First-principles data

When Sr2Pd3Zn4Ga [P-4m2, tetragonal] is calculated with r²SCAN, the unscreened Drude plasma energy is 4.79 eV, the smallest eigenvalue of the unscreened plasma frequency tensor is 4.03 eV, the lowest plasmon energy ħω_pl is 10.99 eV, the quasi-static Q_LSPR (−ε_1/ε_2) at 633 nm is 1.0, the solar absorptance of an opaque sample is 30 % and the visible light transmission (VLT) through a 10 nm film is 33 %.
We ran r²SCAN on diffusion of O-site N via O vacancies in Sc2O3 (bixbyite, charge state +1) (remark: this method missed its lab check) and found that its migration barrier in all three dimensions is 1.52 eV.